{"formula": "HfZn2", "sg": "#164", "xc": "PET-OMAD-S (machine-learned potential)", "unit cell volume [Å³]": 97.38, "number of formula units Z": 2, "volume per atom [Å³]": 16.23}